Computed values

## FePuRbS₃ in P2₁/m
r²SCAN+rVV10 results
calculated band gap of the insulating spin channel: 2.70 eV

## B₂O₆PtYb₂ in P1̄
DFT (r2SCAN) results
calculated band gap of the insulating spin channel: 3.59 eV

## Ca₂IrO₆Ti in P2₁/c
DFT (r2SCAN) results
calculated band gap of the insulating spin channel: 1.74 eV